According to r2SCAN+rVV10, tetragonal NaCa2Al4(CO3)4(OH)8Cl in P4/nmm, no. 129 has a Bader volume averaged over Na sites of 9.4 Å3, a Bader volume averaged over Ca sites of 12.0 Å3, a Bader volume averaged over Al sites of 3.2 Å3, a Bader volume averaged over H sites of 1.9 Å3, a Bader volume averaged over C sites of 3.2 Å3 and a Bader volume averaged over O sites of 14.5 Å3.
According to r2SCAN with HSE06 band edges, Ag vacancy in Ag2TeO3 in P21/c (site 4e at 0.26 0.75 0.89, in equilibrium with the phases into which the crystal would decompose) (remark: further charges may be stable) has a formation energy with the Fermi level at midgap of 0.15 eV.
According to DFT (r2SCAN), MgCr2Se4 in Fd-3m has a heat capacity per unit mass at constant volume and 298 K of 0.364 kJ/(kg K).
At the PET-OMAD-S+D3(BJ) (machine-learned potential) level, a sheet of BiSb3SeTe5 in Cm (2 layers) shows a cleavage energy E_cl of 0.78 J m⁻².
According to r2SCAN with HSE06 band edges, a H interstitial in tetragonal Zn4BeS5 in I-4m2, no. 119 has a PL FWHM (300 K, electron capture, initial charge 0) of 0.53 eV.
At the r2SCAN+rVV10 level, orthorhombic Hg2AsCl in Pmma, no. 51 shows a conduction-band effective mass along b of 0.050 m0, an effective electron mass in the c direction of 0.23 m0 and an electron mass parallel to the a-axis of 0.28 m0.
At the DFT (r2SCAN) level, the (010) surface of orthorhombic CaBiVO5 in Pbca, no. 61 (O termination above Ca) shows a surface energy per unit area of 1.01 J m⁻².
At the DFT (r2SCAN) level, a neutral Sc vacancy in orthorhombic Sc5Bi3 in Pnma, no. 62 (site 4c at 0.23 0.25 0.32, Sc-rich) shows an E_f of 1.03 eV.
At the r2SCAN+D4 level, SeF4 in P212121 shows a highest zone-centre vibrational wavenumber excluding the longitudinal-optical (LO) shift of 724 cm⁻¹, a position of the strongest Raman peak of 720 cm⁻¹ and an area of the most intense Raman band as a percentage of the total spectral area of 22 %.
At the DFT (r2SCAN) level, Y6IrSn2 in P-62m shows a Drude plasma energy ħΩ_p of 1.84 eV, a square root of the mean-square Fermi velocity of 2.12 ×10⁵ m/s, a product of resistivity and mean free path of 36.4 ×10⁻¹⁶ Ω m², a minimum plasma energy ħω_p of 1.55 eV, a plasma frequency along the direction where it is highest of 2.31 eV and a figure of merit ρλ along the optimal transport axis of 25.3 ×10⁻¹⁶ Ω m².
According to r2SCAN+U, rhombohedral RbFe(SeO3)(SeO4) in R-3m, no. 166 has a magnetic moment of 0.00 μB per atom.
According to DFT (r2SCAN), Fe3S in I-4 has a formation energy of -0.08 eV atom⁻¹.
At the DFT (r2SCAN) level, an Al3Be/a-HfO2 stack (remark: a learned potential made the glass) shows a work function of the separated electrode of 4.130 eV and an unrelaxed work of adhesion of 2.251 J m⁻².
At the r2SCAN+rVV10 level, triclinic C9H14N2O2S2 in P-1, no. 2 shows a compression modulus of 12 GPa.
At the r2SCAN+rVV10 level, amorphous Si78Mg22 oxide (remark: a learned potential made the glass; this method failed its lab check; its conductivities tend to be low) shows a vibrational thermal conductivity at 600 K in the Allen–Feldman model of 1.05 W/(m K).
At the r2SCAN+rVV10 with HSE06 band edges level, R3m MoS2(0001) on P4mm BaTiO3(100) shows a band offset VBM(MoS2) − VBM(BaTiO3) of 1.40 eV and a band offset CBM(MoS2) − CBM(BaTiO3) of -0.475 eV.
According to DFT (r2SCAN), hexagonal PdAgZn6 in P-6m2, no. 187 has an ε_2 at 3 eV excluding the intraband (Drude) term of 17 and an ε_2 at 5 eV excluding the intraband (Drude) term of 4.1.
At the DFT (r2SCAN) level, ZrPSe in Immm shows a zz component of the Zr electric-field-gradient tensor in its principal axis system of -2.66 ×10²¹ V/m², an EFG asymmetry parameter η at the Zr site of 0.54, an absolute value of the nuclear quadrupole coupling constant of zirconium of 11.3 MHz, a highest Zr NQR frequency of 3.23 MHz, a zz component of the P electric-field-gradient tensor in its principal axis system of 8.71 ×10²¹ V/m² and an EFG asymmetry parameter η at the P site of 0.38.
At the a fit to the RPA's screening (on r2SCAN's bands) level, orthorhombic Cs2TeSe2 in Cmc2_1, no. 36 shows an inverse screening length of 1.12 Å⁻¹.
At the DFT (r2SCAN) level, HfTa2Nb3 in P4/mmm shows a G of 39.8 GPa, a Young's modulus of 110 GPa, a negative ratio of transverse to axial strain of 0.39, a mass per unit volume of 12.1 g/cm³, a bulk modulus (K) of 161 GPa and an elastic anisotropy (universal index) of 0.24.
At the DFT (r2SCAN) level, hexagonal Nd3NiAlS7 in P6_3, no. 173 (at 600 K) shows a κ_L,a of 0.84 W/(m K), a lattice thermal conductivity κ_l in the b direction of 0.84 W/(m K) and a lattice thermal conductivity along [001] of 1.3 W/(m K).
At the AMSET without the carriers' screening of phonons (r2SCAN's bands fitted to HSE06's, with spin-orbit coupling) level, orthorhombic Ba3Bi2 in Pnma, no. 62 (temperature: 300, bands: hse06, carriers: holes, doping: 19) shows a p-type Seebeck coefficient S (10¹⁹ cm⁻³, 300 K, AMSET) of 206 μV/K, an AMSET power factor S²σ at optimal hole doping at 300 K of 2.7 μW/(cm K²), a p-type PF_max (AMSET, best axis, 300 K) of 5.8 μW/(cm K²), a ratio of the maximum p-type power factor along the best axis to the worst-axis power factor at the same carrier concentration (AMSET, 300 K) of 4.9 and a peak p-type ZT at 300 K with an assumed lattice thermal conductivity of 0.08.
According to r2SCAN+rVV10, monoclinic C22H14Cl2O in Pc, no. 7 has an energy separation between the two highest valence bands of 0.00 eV.
At the hybrid DFT (HSE06) level, Si substituting for vanadium in alpha-vanadia in Pmmn, no. 59 shows a (+2/+1) CTL above the VBM of 1.26 eV, a (+2/+1) CTL below the CBM of 2.00 eV, a (+1/0) CTL above the VBM of 1.81 eV, a (+1/0) CTL below the CBM of 1.45 eV, a (0/−1) CTL above the VBM of 2.09 eV and a (0/−1) CTL below the CBM of 1.17 eV.